Simulation summary

NiAu2Zn [P4/mmm, no. 123] was studied in DFT-r2SCAN, where its unit-cell volume equals 58.60 Å³ and its number of atoms in the cell equals 4. Within rVV10, CuRuBr6 [C2/m, no. 12] (remark: doubtful) is found to have a unit-cell volume (16 atoms) of 432.6 Å³. CsAuAlF6 [C2, no. 5] was studied in SevenNet-0 (machine-learned potential), where its unit-cell volume equals 355.0 Å³ and its number of formula units Z equals 2. Within DFT-r2SCAN, Ga12O17S [Cm] is found to have a unit-cell volume (Z = 2) of 652.2 Å³. Pt8Ni [I4/mmm, no. 139] was studied in DFT-PBEsol, where its unit-cell volume equals 262.7 Å³ and its number of formula units Z equals 2. ZrSiS [P4/nmm, no. 129] was studied in DFT-PBE, where its unit-cell volume equals 102.8 Å³ and its number of atoms in the cell equals 6. Within PET-OMAD-S (machine-learned potential), Ti4W5 [P-3m1, no. 164] is found to have a unit-cell volume of 140.4 Å³, a number of formula units Z of 1 and a volume per atom of 15.60 Å³. Within SevenNet-0+D3(BJ) (machine-learned potential), Al2SnI6 [R3, no. 146] is found to have a unit-cell volume (hexagonal axes) of 1089 Å³ and a number of formula units Z of 3.